DFT results

When La3Pd20Si6 [Fm-3m] is calculated with DFT (r2SCAN), the energy above hull is 0.0 meV/atom, the cohesive energy is 5.01 eV/atom, the states at Fermi level is 0.38 per eV per atom, the unenhanced Sommerfeld coefficient is 26.1 mJ/(mol K²) and the density is 9.54 g/cm³.